Simulation summary

* Ge2Si4TaTi2 (space group C222, orthorhombic): PBEsol+DMFT electronic specific heat coefficient 7.029 mJ/(mol K²)
* Ga2GePd5 (space group Pbam, orthorhombic): r2SCAN hull distance 44 meV atom⁻¹, cohesive energy of the solid 4.31 eV/atom, D(EF) 0.38 per eV per atom, unrenormalised electronic heat capacity coefficient 7.12 mJ/(mol K²), density 10.42 g/cm^3
* CaRh4As12 (space group Im-3): r2SCAN hull distance 62 meV atom⁻¹, cohesive energy of the solid 3.97 eV/atom, D(EF) 0.42 per eV per atom, unrenormalised electronic heat capacity coefficient 16.8 mJ/(mol K²), density 7.09 g/cm^3
* CaCo2P2 (100) (space group P4/nmm, tetragonal), 3.8 Å slab: PBEsol+DMFT electronic specific heat coefficient 20.830 mJ/(mol K²)
* amorphous La57Zr43 oxide: r2SCAN+rVV10 (remark: a learned potential made the glass) phonon contribution to the entropy at 300 K 2.80 k_B per atom, zero-point energy 56.8 meV atom⁻¹
* Co3In2RuTi2 (space group Pn-3m, cubic), double counting: fixed, bands: r2scan, kelvin: 600: r2SCAN+DMFT at 600 K with a fixed double counting magnetic-ion character at the poorer band edge in DMFT, set to 0 if gapless or if a wide band determines the gap 0.00 %, electronic heat capacity coefficient by DMFT 21.6 mJ/(mol K²)
* Ca3Cu2O12V3 (space group Fddd, orthorhombic): r2SCAN+U hull distance 10 meV atom⁻¹, D(EF) 0.20 per eV per atom, unrenormalised electronic heat capacity coefficient 9.4 mJ/(mol K²), density 4.12 g/cm^3
* Co3MnTi2 (space group Cmmm, orthorhombic): r2SCAN hull distance 6 meV atom⁻¹, cohesive energy of the solid 4.86 eV/atom, D(EF) 0.31 per eV per atom, unrenormalised electronic heat capacity coefficient 4.32 mJ/(mol K²), density 7.08 g/cm^3